{"formula": "La₂Pt₄ZnAl₃", "sg": "P4̄m2", "xc": "DFT (r2SCAN)", "Im ε_inter at ħω = 0.5 eV": 78, "Im ε_inter at ħω = 0.75 eV": 44, "Im ε_inter at ħω = 1 eV": 33, "Im ε_inter at ħω = 1.25 eV": 17, "Im ε_inter at ħω = 1.5 eV": 18, "Im ε_inter at ħω = 2 eV": 12}
{"formula": "Mg2Al", "sg": "Cmcm", "xc": "DFT (r2SCAN)", "Im ε_inter at ħω = 0.5 eV": 154, "Im ε_inter at ħω = 0.75 eV": 109, "Im ε_inter at ħω = 1 eV": 66, "Im ε_inter at ħω = 1.25 eV": 46, "Im ε_inter at ħω = 1.5 eV": 32, "Im ε_inter at ħω = 2 eV": 16}
{"formula": "MgTi₂Pt₂CuZn₂", "sg": "P4̄m2", "xc": "DFT (r2SCAN)", "Im ε_inter at ħω = 0.5 eV": 17, "Im ε_inter at ħω = 0.75 eV": 5.9, "Im ε_inter at ħω = 1 eV": 16, "Im ε_inter at ħω = 1.25 eV": 19, "Im ε_inter at ħω = 1.5 eV": 31, "Im ε_inter at ħω = 2 eV": 28}
{"formula": "Sc2Pd3Au3", "sg": "R32", "xc": "DFT (r2SCAN)", "Im ε_inter at ħω = 0.5 eV": 43, "Im ε_inter at ħω = 0.75 eV": 22, "Im ε_inter at ħω = 1 eV": 15, "Im ε_inter at ħω = 1.25 eV": 14, "Im ε_inter at ħω = 1.5 eV": 21, "Im ε_inter at ħω = 2 eV": 22}